Calculated properties

formula	space group	system	method	remark	result	measured
HgPtS2	P21/c	-	HSE06	-	magnetic moment 0.00 μB per atom	-
SrFe2O4	I-4	-	r2SCAN+U	-	density 3.92 g/cm³; energy above competing phases 79 meV/atom	-
YbHfTa3Ge4	P-1	no spin	r²SCAN	-	density 12.35 g/cm³; cohesive energy 5.92 eV/atom; states at Fermi level 0.504 per eV per atom	-
BaMnPb	P4/nmm	-	r2SCAN with spin-orbit coupling, self-consistent	-	self-consistent anisotropy constant K in r2SCAN 1.95 MJ/m³; self-consistent anisotropy energy per magnetic atom in r2SCAN 1.178 meV	-
Cd(NH3)(NH2)I	Cm	-	HSE06	-	computed band gap 2.96 eV	-
MoNi	P4/mmm	(110)-oriented surface, 9.2 Å thick	rSCAN	-	density of states within about 0.2 eV of the Fermi level 0.922 states/eV per atom	-
Cu3Au-type PtCu3	-	(111) plane strained biaxially by +0.75%	SevenNet-l3i5 (machine-learned potential)	-	lowest optical phonon at the zone centre (negative if imaginary) 120.6 cm⁻¹	-
BaSc2OF6	Cmmm	-	r²SCAN	-	magnetic moment 0.00 μB per atom	-
Eu2NF2	P-3m1	-	PBE	-	formation energy -2.63 eV per atom	-
ferruccite (NaBF4)	-	-	PBE+D3	-	computed band gap 8.28 eV	-
ordered ZnTe0.25Se0.75	P-43m	-	LDA	doubtful	static dielectric constant 10.8	-
WC-type NbN	-	-	PBE	-	formation energy -1.16 eV per atom	NbN (ε, hexagonal, P63/mmc): formation enthalpy -234 kJ/mol
fluorite ThO2	-	-	HSE06	-	magnetic moment 0.00 μB per atom	-
GaSBr	Pmmn	-	LDA	-	lowest optical phonon at the zone centre (negative if imaginary) 24.11 cm⁻¹	-
ordered In0.5Al0.5N	R3m	(0001) plane strained biaxially by -1%	PBEsol	-	elastic constant C33 363.0 GPa; elastic constant C44 59.24 GPa; energy relative to the unstrained cell 2.953 meV/atom; mean in-plane stress, positive in tension -3.469 GPa; Poisson's ratio (Hill average) 0.310; longitudinal speed of sound in a polycrystal 6.988 km/s	-
NaB6	Pm-3m	-	anisotropic Eliashberg theory in PBEsol	-	superconducting temperature by anisotropic Eliashberg theory 2.7 K	-